Calculated properties

When TaNb2 (Fd-3m) is calculated with r2SCAN, the cell volume V (24 atoms) is 444.0 Å³. When CaO2 (I4/mmm) is calculated with optB88-vdW, the conventional cell volume is 74.10 Å³ and the number of formula units Z is 2.